Ba2Mg2Ag (space group C2/c) | DFT (r2SCAN) | Ba 5p orbital occupancy per atom 6.0 | Ba 5p-band center vs. E_F (occupied states) -14.35 eV | Ag 4d orbital occupancy per atom 9.9 | Ag 4d-band center vs. E_F (occupied states) -4.87 eV
Ti3CuAl2C (space group Fd-3m) | DFT (r2SCAN) | Ti 3d orbital occupancy per atom 2.9 | Ti 3d-band center vs. E_F (occupied states) -1.91 eV | Cu 3d orbital occupancy per atom 9.6 | Cu 3d-band center vs. E_F (occupied states) -4.10 eV | Al 3p orbital occupancy per atom 2.6 | Al 3p-band center vs. E_F (occupied states) -3.25 eV
La4CuAu (space group Pnma) | DFT (r2SCAN) | Au 5d orbital occupancy per atom 9.5 | Au 5d-band center vs. E_F (occupied states) -4.83 eV
WMo2Br12 (space group P-31m) | r²SCAN+U+rVV10 | W 5d orbital occupancy per atom 4.3 | Mo 4d orbital occupancy per atom 4.6 | occupied Mo 4d band centre relative to the VBM -2.54 eV | Br 4p orbital occupancy per atom 5.3 | occupied Br 4p band centre relative to the VBM -1.93 eV
La3Rh7P4 (space group C2/m) | DFT (r2SCAN) | La 5d orbital occupancy per atom 2.2 | La 5d-band center vs. E_F (occupied states) -3.11 eV | La 4f orbital occupancy per atom 0.2 | La 4f-band center vs. E_F (occupied states) -2.17 eV | Rh 4d orbital occupancy per atom 8.3 | Rh 4d-band center vs. E_F (occupied states) -2.69 eV
Y2Ru2Al (space group Immm) | DFT (r2SCAN) | Y 4d orbital occupancy per atom 1.9 | Y 4d-band center vs. E_F (occupied states) -2.14 eV | Ru 4d orbital occupancy per atom 7.6 | Ru 4d-band center vs. E_F (occupied states) -1.93 eV | Al 3p orbital occupancy per atom 2.0 | Al 3p-band center vs. E_F (occupied states) -2.70 eV
Pt3CuSn (space group C2/c) | DFT (r2SCAN) | Sn 5p orbital occupancy per atom 2.7 | Sn 5p-band center vs. E_F (occupied states) -4.97 eV
ScPd5Ga (space group P4/mmm) | DFT (r2SCAN) | Ga 4p orbital occupancy per atom 2.1 | Ga 4p-band center vs. E_F (occupied states) -3.03 eV
CuIrSiS4 (space group Imma) | DFT (r2SCAN) | Cu 3d orbital occupancy per atom 9.7 | occupied Cu 3d band centre relative to the VBM -1.84 eV | Si 3p orbital occupancy per atom 2.2 | Ir 5d orbital occupancy per atom 7.6 | occupied Ir 5d band centre relative to the VBM -2.88 eV | S 3p orbital occupancy per atom 4.5
Rb2AlNp3O12 (space group C2/m) | r²SCAN+U | Rb 4p orbital occupancy per atom 6.0 | occupied Rb 4p band centre relative to the VBM -9.35 eV | Al 3p orbital occupancy per atom 0.6 | occupied Al 3p band centre relative to the VBM -4.10 eV | Np 6d orbital occupancy per atom 1.7 | occupied Np 6d band centre relative to the VBM -3.30 eV
BiNiTeO6 (space group P-31c) | r²SCAN+U | Bi 6s orbital occupancy per atom 1.8 | Bi 6s-band center vs. E_F (occupied states) -8.39 eV | Bi 6p orbital occupancy per atom 1.2 | Bi 6p-band center vs. E_F (occupied states) -4.61 eV | Ni 3d orbital occupancy per atom 8.1 | Ni 3d-band center vs. E_F (occupied states) -3.13 eV
TiTa3Mn8 (space group P3m1) | DFT (r2SCAN) | Ti 3d orbital occupancy per atom 2.9 | Ti 3d-band center vs. E_F (occupied states) -1.69 eV | Ta 5d orbital occupancy per atom 4.2 | Ta 5d-band center vs. E_F (occupied states) -2.20 eV | Mn 3d orbital occupancy per atom 5.7 | Mn 3d-band center vs. E_F (occupied states) -2.80 eV
Bi2In4S9 (space group P-3c1) | DFT (r2SCAN) | S 3p orbital occupancy per atom 4.7 | occupied S 3p band centre relative to the VBM -2.28 eV
AgNiTe4 (space group P2/m) | r²SCAN+rVV10 | Te 5p orbital occupancy per atom 4.2 | Te 5p-band center vs. E_F (occupied states) -3.39 eV
C16H16BrNO (space group P2_1) | r²SCAN+rVV10 | N 2p orbital occupancy per atom 3.7 | occupied N 2p band centre relative to the VBM -6.02 eV | Br 4p orbital occupancy per atom 5.0 | occupied Br 4p band centre relative to the VBM -2.36 eV
C8H16CuF6N4O4V (space group P2/c) | r²SCAN+rVV10 | N 2p orbital occupancy per atom 3.2 | occupied N 2p band centre relative to the VBM -5.56 eV | H 1s orbital occupancy per atom 0.5 | occupied H 1s band centre relative to the VBM -6.82 eV | Cu 3d orbital occupancy per atom 9.3 | occupied Cu 3d band centre relative to the VBM -2.80 eV